TaW in Fd-3m, cubic by DFT (r2SCAN) => average on-site force constant of Ta 263 N/m, average on-site force constant of W 247 N/m